| crystal | symmetry | method | remark | result |
|---|---|---|---|---|
| Li2Pd3P | R-3m | r²SCAN | - | density of states at the Fermi level 0.29 per eV per atom |
| rhombohedral ordered Ba$_{0.75}$Sr$_{0.25}$Si$_{2}$ | R32 | GGA-PBEsol | - | transverse sound velocity v$_{t}$ of the polycrystalline aggregate 2.933 km/s; θ$_{D}$ from elastic constants 335.2 K |
| tetragonal ordered HgCuAs$_{0.75}$P$_{0.25}$ | I4mm | r²SCAN | without LO-TO splitting | highest phonon wavenumber at q = 0 (without LO–TO splitting) 292 1/cm |
| monoclinic Ta$_{2}$WO$_{7}$ | C2/c | r2SCAN+rVV10 | the magnetic order is undecided | magnetization M 0.2 μ_B/atom |
| C15 Laves phase BaPd$_{2}$ | Fd-3m | HSE06+SOC | - | S (undoped, 300 K) -29 uV/K; S (undoped, 600 K) -41 uV/K; S (undoped, 900 K) -43 uV/K |
| triclinic C$_{11}$H$_{11}$N$_{3}$O$_{4}$ | P-1 | r2SCAN+rVV10 | - | m$_{e}$* at 3° from b 1.6 m0; electron effective mass m* along a direction tilted 5° from the reciprocal axis a* 5.4 m0 |
| monoclinic MgPu$_{2}$Cl$_{6}$ | C2/m | r2SCAN+rVV10 | - | Pu 6d orbital occupancy per atom 1.5; normalized first moment of the occupied Pu 6d projected density of states about the VBM -4.37 eV; Pu 5f orbital occupancy per atom 5.5; normalized first moment of the occupied Pu 5f projected density of states about the VBM -0.90 eV; Cl 3p orbital occupancy per atom 5.4; normalized first moment of the occupied Cl 3p projected density of states about the VBM -5.28 eV |
| LaNi4Pd8 | I4/mmm | r²SCAN | - | m(La) -0.06 μB; m(Ni) 0.96 μB |
| hexagonal HfSe$_{2}$ (hafnium diselenide) | P6$_{3}$mc | rVV10 | - | frequency of the lowest Γ-point optical mode (negative values denote imaginary frequencies) 16.46 1/cm |
| monoclinic MnSb$_{4}$ | C2/m | r2SCAN+rVV10 | - | d$_{NN}$(Mn–Sb) 2.74 Å |
| rhombohedral Mn$_{2}$FeTaO$_{6}$ | R3 | r2SCAN+U and HSE06 | - | highest polar LO phonon frequency 789 1/cm |
| orthorhombic Pt$_{2}$FeGe | Fmmm | r²SCAN | - | magnetization M 0.0 μ_B/atom |